Computed values

Calculations on TlSrSeBr [R3m] with r2SCAN+rVV10 shifted to the HSE06 gap yield a refractive index at long wavelengths of 2.22, an electronic permittivity of 4.92, a refractive index at 589 nm of 2.35, a birefringence at long wavelengths of 0.006, a birefringence at 589 nm of 0.003 and a Abbe number of 12.
With r2SCAN+rVV10 shifted to the HSE06 gap, we obtain for MgSnTe2 [P3m1] a refractive index at long wavelengths of 3.16, an electronic permittivity of 10.0, a refractive index at 589 nm of 3.97, a birefringence at long wavelengths of 0.117, a birefringence at 589 nm of 0.426 and an onset of direct absorption at 1 per μm of 1.85 eV.